Simulation summary

## NbRuP [Pnma], holes
r2SCAN+SOC results
remark: The undoped crystal's own electrons and holes change the coefficient by 10 μV/K or more up to 10²¹ per cm³ at 300 K, up to 10²¹ at 600 K and up to 10²¹ at 900 K, and the second set's often at heavier doping and lower temperature too. Those values, of which some even have their sign reversed, hang on the overlap, and on giving electrons and holes the same relaxation time. r2SCAN can close a real gap. HSE06 gives these bands no gap
Seebeck coefficient at 600 K (doping 1e+18 per cm³): -9 μV/K
Seebeck coefficient at 600 K (doping 1e+19 per cm³): -9 μV/K
Seebeck coefficient at 600 K (doping 1e+20 per cm³): -8 μV/K
Seebeck coefficient at 600 K (doping 1e+21 per cm³): -1 μV/K

## perovskite potassium magnesium fluoride [Pm$\bar{3}$m]
AM05 results
remark: without LO-TO splitting
top optical phonon: 437 cm-1
lab value: highest zone-centre phonon 498 cm⁻¹ (cubic perovskite, highest of three infrared-active f1u modes, infrared absorption)

## PdNiCuSn [I$\bar{4}$m2]
SevenNet-0 (machine-learned potential) results
elastic constant C44: 31.92 GPa
Poisson's ratio (Hill average): 0.426
longitudinal speed of sound in a polycrystal: 4.263 km/s
transverse speed of sound in a polycrystal: 1.528 km/s
elastic Debye temperature: 211.6 K

## Sr$_2$BiAlS$_5$ [Cmc2$_1$]
DFT-r2SCAN results
hole Frohlich coupling: 2.85
hole polaron binding: 85 meV
hole polaron mass: 2.0 m_e
mean longitudinal polar phonon: 29 meV

## LiTiF$_5$ [C2/c], Mg$_{\mathrm{Li}}$
r2SCAN with HSE06 band edges results
remark: further charges may be stable
zero phonon line (hole capture at charge 0): 4.34 eV
relaxation energy (hole capture at charge 0): 1.57 eV
mean phonon energy (hole capture at charge 0): 70 meV
lower bound on the Huang Rhys factor (hole capture at charge 0): 22.5
classical barrier to nonradiative capture (hole capture at charge 0): 1.22 eV
emission peak if radiative (hole capture at charge 0): 2.77 eV

## R$\bar{3}$m Ba$_3$P$_2$O$_8$(0001) with a P6/mmm TaB$_2$(0001) overlayer
r2SCAN+rVV10 results
remark: this method failed a lab check: work of separation
work of separation: 0.466 J/m²

## CaMg$_2$N$_2$ (calcium magnesium nitride) [P$\bar{3}$m1], (0001) face, outermost layer Mg, subsurface N, from the bulk band edges
DFT-r2SCAN results
surface ionization energy: 3.16 eV

## In$_2$TeSe$_4$ [I4/m], As$_{\mathrm{Se}}$, defect formation energy minimized over growth conditions
r2SCAN+rVV10 with HSE06 band edges results
formation energy with Fermi level in mid gap: 1.30 eV

## LiNb$_3$O$_8$ (lithium triniobate) [P2$_1$/c]
DFT-HSE06 results
remark: doubtful
mean electron mass: 2.29 m_e

## HfMoCu [P4/nmm]
PET-MAD-S 1.6 (machine-learned potential) results
remark: without LO-TO splitting
top optical phonon: 236 cm-1

## MgRh3C [Pm-3m]
DFT-r2SCAN results
field gradient Vzz (Mg): 0.00 ×10²¹ V/m²
field gradient Vzz (Rh): 0.41 ×10²¹ V/m²
field gradient's asymmetry (Rh): 0.00
field gradient Vzz (C): 0.00 ×10²¹ V/m²

## Mg$_5$SnCl$_{12}$ [C2/m]
r2SCAN+rVV10 results
nearest neighbours (Mg–Cl): 2.50 Å
nearest neighbours (Sn–Cl): 2.80 Å